Ba₂CuSi in R3m
functional: DFT-r2SCAN
unit-cell volume (hexagonal axes, 12 atoms): 447.2 Å³

LuPd₂Ga₂ in I4/mmm
functional: DFT-PBEsol
unit-cell volume: 173.3 Å³
number of formula units Z: 2
volume per atom: 17.33 Å³

KScTe2 in R-3m
functional: PET-OMat-S (machine-learned potential)
unit-cell volume (hexagonal axes): 396.9 Å³
number of formula units Z: 3

Zn₅CdSe₃Te₃ in P31m
functional: Stillinger-Weber (force field)
unit-cell volume (12 atoms): 316.5 Å³

cesium aluminum molybdate (CsAlMo₂O₈) in P3̄m1
functional: PET-MAD-S 1.6 (machine-learned potential)
unit-cell volume (Z = 1): 216.4 Å³

Ga₁₂Te₅SeS₄ in P2/m
functional: DFT-PBEsol
unit-cell volume: 468.9 Å³
number of formula units Z: 1
volume per atom: 21.32 Å³

CoPt₂NiSi₄ in Pm
functional: DFT-r2SCAN
unit-cell volume (Z = 1): 107.0 Å³

CaAgZn2 in Fm-3m
functional: DFT-PBE
unit-cell volume (Z = 4): 302.8 Å³

ordered PbZr₀.₅Ti₀.₅O₃ in P4mm
functional: DFT-r2SCAN
unit-cell volume (10 atoms): 137.9 Å³
volume per atom: 13.79 Å³

Rb3CoO3(O2) in P21/m
functional: r2SCAN+U
unit-cell volume (Z = 2): 324.2 Å³

bismuthinite (Bi2S3) in Pnma
functional: rVV10
unit-cell volume (20 atoms): 520.1 Å³

MgCdHgTe₃ in C222
functional: PET-MAD-S 1.6+D3(BJ) (machine-learned potential)
unit-cell volume: 818.4 Å³
number of atoms in the cell: 24

NbNiGe in Pnma
functional: PET-MAD-S 1.6 (machine-learned potential)
unit-cell volume: 170.0 Å³
number of atoms in the cell: 12

tungsten sulfoselenide (WSeS) in P3̄m1
functional: PET-OMAD-S+D3(BJ) (machine-learned potential)
unit-cell volume (Z = 4): 211.7 Å³

silver (Ag) in Im3̄m
functional: AM05
unit-cell volume: 33.54 Å³
number of atoms in the cell: 2

GaAl₄AsSb₄ in Imm2
functional: DFT-r2SCAN
unit-cell volume: 561.3 Å³
number of formula units Z: 2